Computed values

sodium hydroselenide (P4/nmm)
functional: optB88-vdW
cell volume V (Z = 2): 130.1 Å³

MnRuAs (P6̄2m)
functional: r²SCAN
cell volume V (9 atoms): 132.8 Å³